Computed values

Compound, Symmetry, Case, Method, Remark, Cl–host binding energy for a single guest atom [eV]
Al5Ge, Cmmm, interstitial Cl, r²SCAN, with the framework broken, -1.62
yttrium silicide (YSi3), "I4/mmm, #139", Cl_i defect, r²SCAN, with the framework broken, -0.15